Calculated properties

Na2Ag4NbBiTe8 (space group No. 38) was studied in PET-OMAD-S (machine-learned potential), where its cell volume V (32 atoms) equals 1095 Å³ and its volume per atom equals 34.23 Å³. scandium vanadium carbide (Sc2V3C4) (space group No. 87) was studied in r2SCAN, where its volume of the conventional unit cell equals 816.5 Å³ and its number of atoms in the cell equals 72. the Ni-Al compound NiAl4 (space group No. 139) was studied in EAM (force field), where its volume of the conventional unit cell equals 143.1 Å³, its number of atoms in the cell equals 10 and its volume per atom equals 14.31 Å³. Within r2SCAN, strontium iron nitride (Sr6FeN5) (space group No. 193) is found to have a cell volume V of 493.7 Å³, a number of formula units Z of 2 and a volume per atom of 20.57 Å³. Within PBE, the Sr-Pt-Zn-Ga compound SrPtZnGa (space group No. 160) is found to have a unit-cell volume (hexagonal axes, Z = 3) of 278.3 Å³. Within LDA, Ga2Al5As4Sb3 (space group No. 160) is found to have a cell volume V (hexagonal axes) of 1040 Å³ and a number of atoms in the cell of 42. MgCaAuAg (space group F-43m) was studied in LDA, where its unit cell volume (16 atoms) equals 314.9 Å³. the Mn-Fe-Ni compound Mn3Fe3Ni4 (space group No. 123) was studied in MEAM (force field), where its cell volume equals 116.9 Å³, its number of atoms in the cell equals 10 and its volume per atom equals 11.69 Å³. Within r2SCAN, indium monobromide (InBr) (space group No. 225) is found to have a unit cell volume of 291.0 Å³, a number of formula units Z of 4 and a volume per atom of 36.38 Å³. Within LDA, tellurium(II) bromide (TeBr2) (space group No. 136) is found to have a cell volume of 223.5 Å³ and a number of formula units Z of 2. rhodium titanium sulfide (RhTi6S12) (space group No. 12) was studied in r2SCAN, where its cell volume V equals 693.1 Å³ and its number of atoms in the cell equals 38. tungstic oxide (WO3) (space group No. 221) was studied in rVV10, where its unit cell volume equals 57.02 Å³ and its number of formula units Z equals 1. zirconium selenide (Zr3Se2) (space group No. 69) was studied in GFN1-xTB (tight binding) (remark: doubtful: it relaxed to a cell whose proportions differ from the given one's by over 8%), where its conventional cell volume equals 483.0 Å³ and its number of formula units Z equals 4. Within PBEsol, InSb2O6 (space group P42/mnm) is found to have a unit cell volume of 229.3 Å³ and a number of atoms in the cell of 18. hafnium niobium antimonide (Hf2NbSb) (space group No. 123) was studied in PET-OMat-S (machine-learned potential), where its unit cell volume (Z = 1) equals 83.48 Å³. molybdenum iron cobalt silicide (MoFeCoSi) (space group No. 216) was studied in r2SCAN, where its unit cell volume (16 atoms) equals 191.9 Å³. Within r2SCAN, Na6MnCl8 (space group Fm-3m) is found to have a conventional cell volume of 1391 Å³ and a number of atoms in the cell of 60. rubidium praseodymium samarium telluride (Rb3PrSm2Te6) (space group No. 12) was studied in r²SCAN+rVV10, where its unit cell volume (Z = 2) equals 922.3 Å³ and its volume per atom equals 38.43 Å³. the Tl-Al compound TlAl2 (space group No. 164) was studied in SevenNet-l3i5 (machine-learned potential) (remark: doubtful: it relaxed to a cell whose proportions differ from the given one's by over 8%), where its cell volume V equals 64.74 Å³, its number of formula units Z equals 1 and its volume per atom equals 21.58 Å³. SbSe2 (space group No. 166) was studied in HSE06+D3(BJ), where its unit cell volume (hexagonal axes, Z = 6) equals 443.0 Å³ and its volume per atom equals 24.61 Å³. Within LDA, barium magnesium germanide (BaMgGe) (space group No. 62) is found to have a conventional cell volume of 314.7 Å³ and a number of formula units Z of 4. gallium aluminum arsenide (Ga2AlAs3) (space group No. 44) was studied in PET-OMAD-S+D3(BJ) (machine-learned potential), where its unit cell volume equals 265.3 Å³ and its number of formula units Z equals 2. lanthanum sulfobromide (LaSBr) (space group No. 166) was studied in r²SCAN+rVV10, where its unit cell volume (hexagonal axes) equals 544.1 Å³ and its number of atoms in the cell equals 18. Within r²SCANh, Cs2Mn2InAsF6 (space group No. 20) is found to have a unit cell volume of 869.3 Å³ and a number of formula units Z of 4. Li10N3Br (space group P-6m2) was studied in r2SCAN, where its unit-cell volume equals 180.6 Å³ and its number of formula units Z equals 1. BaSrSb2O4Cl2 (space group No. 38) was studied in LDA, where its conventional cell volume (20 atoms) equals 377.6 Å³. gallium molybdenum oxide (GaMo3O6) (space group No. 1) was studied in r2SCAN, where its cell volume (Z = 1) equals 149.5 Å³ and its volume per atom equals 14.95 Å³. Within PBEsol, copper(II) tantalate (CuTa2O6) (space group No. 2) (remark: doubtful: the cells may differ in a second way, such as a distortion that only some of them made, so their differences needn't come from the stated change) is found to have a volume of the unit cell of 111.9 Å³ and a number of atoms in the cell of 9. NaAg2SnF8 (space group P2/m) was studied in r²SCAN+rVV10, where its unit-cell volume equals 175.4 Å³ and its number of atoms in the cell equals 12. Within PBEsol, yttrium scandium aluminum nitride (Y2Sc2AlN5) (space group No. 160) is found to have a conventional cell volume (hexagonal axes) of 355.3 Å³ and a number of atoms in the cell of 30. Within r2SCAN, the Au-Cu-In compound Au4Cu4In (space group No. 87) is found to have a unit cell volume of 280.3 Å³ and a number of formula units Z of 2. Within PET-MAD-S 1.6 (machine-learned potential), Cs2CuBiBr6 (space group P4/mmm) is found to have a unit cell volume of 348.4 Å³ and a number of formula units Z of 1.